r²SCANh run on Li2CdGeO4 (Pmn21) finished: unit-cell volume (16 atoms) = 184.3 Å³, volume per atom = 11.52 Å³
r2SCAN run on monoclinic ZnMgSi₂O₆ (C2/c) finished: unit-cell volume (40 atoms) = 434.8 Å³
SevenNet-0 (machine-learned potential) run on monoclinic VP₂ (C2/m) finished: unit-cell volume = 164.5 Å³, number of atoms in the cell = 12
r2SCAN run on orthorhombic Rb₂SSe₂ (Cmc2₁) finished: unit-cell volume = 679.0 Å³, number of atoms in the cell = 20
PBE run on TaTiWC3 (Imm2) finished: unit-cell volume = 127.2 Å³, number of atoms in the cell = 12
HSE06 run on Na2Sn4O9 (P-3c1) finished: unit-cell volume (30 atoms) = 369.0 Å³
r2SCAN run on monoclinic AgNaF₄ (C2/m) finished: unit-cell volume (Z = 2) = 162.0 Å³
r²SCAN+rVV10 run on monoclinic NaRbCsCl₃ (P2₁/m) finished: unit-cell volume (Z = 2) = 390.1 Å³, volume per atom = 32.51 Å³
r²SCAN+rVV10 run on monoclinic Bi₂Ba₂O₂S₃ (C2/m) finished: unit-cell volume = 439.4 Å³, number of formula units Z = 2
SevenNet-l3i5 (machine-learned potential) run on Hg2Ge2PAs3 (P1) finished: unit-cell volume = 412.1 Å³, number of formula units Z = 2
r2SCAN run on hexagonal In₅RuY₃ (P6̄2m) finished: unit-cell volume = 216.7 Å³, number of formula units Z = 1, volume per atom = 24.08 Å³
PBEsol run on hexagonal SnAuBa (P6₃/mmc) finished: unit-cell volume = 184.9 Å³, number of atoms in the cell = 6
r2SCAN run on orthorhombic Cu₄Ac₃Si₄ (Immm) finished: unit-cell volume (Z = 6) = 1381 Å³, volume per atom = 20.93 Å³
r2SCAN run on cubic GaIrReNb (F4̄3m) finished: unit-cell volume = 242.6 Å³, number of atoms in the cell = 16
PBEsol run on monoclinic ZnCsI₃ (C2/m) finished: unit-cell volume = 848.6 Å³, number of atoms in the cell = 20, volume per atom = 42.43 Å³
HSE06 run on Mg3Hf4Zr2N3 (P-1) finished: unit-cell volume (12 atoms) = 209.5 Å³
PBEsol run on tetragonal Sc₂AgLiS₄ (I4̄) finished: unit-cell volume = 363.1 Å³, number of formula units Z = 2
r2SCAN run on orthorhombic GaAu₃Zr₂ (Pmm2) finished: unit-cell volume = 110.1 Å³, number of atoms in the cell = 6
r2SCAN run on tetragonal Pb₂IrLu₅ (I4/mcm) finished: unit-cell volume (32 atoms) = 824.6 Å³
PBEsol run on Co3Ge2 (P-6m2) finished: unit-cell volume = 62.72 Å³, number of atoms in the cell = 5
r2SCAN run on CsCl-type AgLi finished: unit-cell volume = 31.04 Å³, number of atoms in the cell = 2
r2SCAN run on cubic WFe₂Si (Fm3̄m) finished: unit-cell volume = 193.8 Å³, number of atoms in the cell = 16
PBEsol run on orthorhombic SnZnO₃ (Pca2₁) finished: unit-cell volume = 222.4 Å³, number of formula units Z = 4, volume per atom = 11.12 Å³
PBEsol run on CsCl-type CaHg (Pm-3m) finished: unit-cell volume (2 atoms) = 51.52 Å³